Formula	Symmetry	Functional	Result
rhombohedral RbSmSe2 (rubidium samarium selenide)	R-3m, no. 166	r2SCAN+rVV10	one-dimensional rms displacement of Rb atoms at 298 K 0.128 Å; one-dimensional rms displacement of Sm atoms at 298 K 0.094 Å; one-dimensional rms displacement of Se atoms at 298 K 0.098 Å
CoMn3O8	R-3m	r2SCAN+U+rVV10	one-dimensional rms displacement of Co atoms at 298 K 0.070 Å; one-dimensional rms displacement of Mn atoms at 298 K 0.072 Å; one-dimensional rms displacement of O atoms at 298 K 0.080 Å
monoclinic Ba2VO4 (barium vanadium oxide)	P21/c, no. 14	r2SCAN+U	one-dimensional rms displacement of Ba atoms at 298 K 0.097 Å; one-dimensional rms displacement of V atoms at 298 K 0.079 Å; one-dimensional rms displacement of O atoms at 298 K 0.121 Å